Calculated properties

r2SCAN meta-GGA predicts that La12Co2Ir5 (space group C2/m) has an average La Bader charge of 1.14 e, an average Co Bader charge of -1.37 e and an average Ir Bader charge of -2.19 e. r2SCAN meta-GGA gives monoclinic V8K2O21 (space group C2/m, monoclinic) an average K Bader charge of 0.90 e, an average V Bader charge of 2.31 e and an average O Bader charge of -0.97 e.